DFT results

Co2FeSnO6 (space group R3, rhombohedral) (at 600 K) was studied in r2SCAN+U, where its a-axis lattice thermal conductivity equals 6.2 W/(m K), its phonon thermal conductivity along b equals 6.2 W/(m K) and its LTC along the c-axis equals 6.8 W/(m K).
Within r2SCAN+U shifted to the HSE06 gap, La4NiAl3O12 (space group I4/mmm) is found to have a long-wavelength limit of the optical refractive index n_∞ of 2.13, a high-frequency dielectric constant of 4.52, a refractive index at a wavelength of 589 nm of 2.21, a long-wavelength refractive-index anisotropy of 0.098, a Δn at 589 nm of 0.136 and an E_onset (direct absorption, α = 1/μm) of 2.48 eV.
HfSn3O8 (space group Immm, orthorhombic) was studied in r²SCAN, where its ρ equals 7.49 g/cm3 and its cohesive energy (E_coh) equals 5.56 eV/atom.
melt-quenched amorphous Si27.3Sr11.7O50N11 was studied in r2SCAN+rVV10 (remark: a learned potential made the glass), where its Cahill-Pohl minimum thermal conductivity at room temperature equals 1.0 W/(m K), its κ_min (Cahill-Pohl, high-T limit) equals 1.1 W/(m K), its longitudinal sound speed c_L equals 5.59 km s⁻¹ and its shear sound velocity equals 3.19 km s⁻¹.
Within HSE06, K2AgTaS4(011) (space group Fddd, orthorhombic) (K-terminated, with S beneath, from the bulk band edges) is found to have a surface ionization potential (IP) of 4.89 eV.
Within optB88-vdW+SOC, HfCrAl6 (space group P4/mmm, tetragonal) is found to have an electronic density of states near the Fermi level (within about 0.2 eV) of 0.408 states/eV per atom, a largest atomic spin magnetic moment of 1.779 Bohr magnetons and a maximum absolute local orbital moment of 0.003 Bohr magnetons.
Ba7PoS6 (space group R-3, rhombohedral) was studied in r2SCAN+rVV10, where its average volume per atom equals 34.4 Å³ per atom.
Rb4Cu2SbP (space group Amm2) was studied in HSE06, where its calculated band gap E_g equals 1.78 eV.
Within r2SCAN+rVV10, α-In2Se3 monolayer (tetrahedral In down) supported on Ag(100) is found to have an unrelaxed interfacial cleavage energy of 0.553 J m-2, an out-of-plane spacing between the 2D layer and the electrode of 2.66 Å, a contact work function of 4.30 eV and a vacuum-level shift ΔE_vac upon sheet adsorption of 1.14 eV.
ZrTa2O6 (space group Pbcn) was studied in HSE06, where its net magnetization equals 0.00 Bohr magnetons per atom.
SnGeO3 (space group P21/c) was studied in r2SCAN+rVV10, where its average volume per atom equals 17.5 Å³ per atom.
SmErNCl3 (space group C2/m) was studied in r2SCAN+rVV10, where its effective hole mass parallel to b equals 0.75 mₑ.